Calculated properties

Q: What does r2SCAN+rVV10 give for Sn6SiF16 (C2/c)?
A: The volume of the conventional unit cell is 1416 Å³ and the number of atoms in the cell is 92.